Computed values

trigonal In3Ga5Sb8 (P3m1) by r2SCAN+rVV10 → volume of the conventional unit cell (16 atoms) 492.1 Å³, volume per atom 30.76 Å³
tetragonal Co3Ir4V (I4/mmm) by r²SCAN (remark: doubtful) → volume of the conventional unit cell (16 atoms) 205.5 Å³, volume per atom 12.85 Å³
ZrWIr6 (P-6m2) by r2SCAN+D3(BJ) → volume of the conventional unit cell 118.3 Å³, number of formula units Z 1, volume per atom 14.78 Å³
trigonal PbHgSTe (P3m1) by GGA-PBEsol → volume of the conventional unit cell (4 atoms) 130.8 Å³
tetragonal Hg4CdSe5 (I-4m2) by GGA-PBE → volume of the conventional unit cell 611.6 Å³, number of formula units Z 2
orthorhombic Al2Mg2Te2S3 (Imm2) by r2SCAN+rVV10 → volume of the conventional unit cell (Z = 2) 467.6 Å³
MoIn2SbO8 (Cmmm) by PET-OMat-S (machine-learned potential) → volume of the conventional unit cell 303.4 Å³, number of formula units Z 2
monoclinic In6Cu3Hf2La (C2/m) by r²SCAN → volume of the conventional unit cell (24 atoms) 498.5 Å³